DFT results

crystal  space group  functional  volume of the conventional unit cell [Å³]  number of formula units Z
Mg2Sr3BaAs4  Cm, #8  MACE-MPA-0 (machine-learned potential)  601.8  2